Computed values

Compound	Space group	Case	Functional	Remark	Result
largely disordered Pb3Ru on amorphous Al2O3 with 7 O/nm² between them	-	-	r2SCAN with HSE06 band edges	a learned potential made the glass; doubtful	hole barrier 3.563 eV
monoclinic Pt$_2$Ni$_3$	Pm	-	DFT-r2SCAN	-	states at the Fermi level 0.70 per eV per atom
BaCuAl2	Cmcm	-	DFT-r2SCAN	-	resistivity at 300 K (a) 23 μΩ cm; resistivity at 300 K (b) 52 μΩ cm; resistivity at 300 K (c) 21 μΩ cm
C2H8N8O6Sr	C2/c	-	r2SCAN+rVV10 shifted to the HSE06 gap	-	onset of direct absorption at 1 per μm 4.68 eV; theoretical onset above band gap 0.08 eV; onset of direct absorption at 10 per μm 4.68 eV; direct absorption at 589 nm 0.00 per μm; efficiency of an ideal solar cell 0.5 μm thick by direct absorption 0.0 %
CaSc3Pd4	P4/mmm	-	DFT-r2SCAN	-	electrons per atom (filled shells, Sc 3d) 1.7; band centre from the Fermi level (filled shells, Sc 3d) -2.47 eV; electrons per atom (filled shells, Pd 4d) 9.4; band centre from the Fermi level (filled shells, Pd 4d) -3.52 eV
monoclinic SiH$_3$F	P2$_1$/c	+1.5% [001]/[010] shear strain	rVV10	-	mean electron mass 0.80 m_e
2H-TaSe2	P63/mmc	-	r2SCAN, intrinsic part, bands filled at 300 K	-	spin Hall conductivity in r2SCAN with the spin along its own flow 128 ħ/e S/cm; spin Hall conductivity in r2SCAN -96 ħ/e S/cm
Y6Co2Ag	Immm	-	DFT-r2SCAN	-	volume 25 Å³/atom